formula & space group & method & result \\
\hline
La$_{5}$Ru$_{3}$Al$_{2}$ & I2$_{1}$3, No. 199 & DFT (r2SCAN) & superconducting gap 0.34 meV; gap spread 28 %; London penetration depth 120 nm; coherence length 98 nm; Sommerfeld coefficient with phonon enhancement 24 mJ/(K² mol of formula units); states of both spins at Fermi level 0.61 per eV per atom \\
ThPd$_{2}$Ge$_{2}$ & I4/mmm, No. 139 & DFT (r2SCAN) & superconducting gap 0.11 meV; London penetration depth 48 nm; coherence length 860 nm; Sommerfeld coefficient with phonon enhancement 7.3 mJ/(K² mol of formula units); states of both spins at Fermi level 0.42 per eV per atom; plasma energy 5.0 eV \\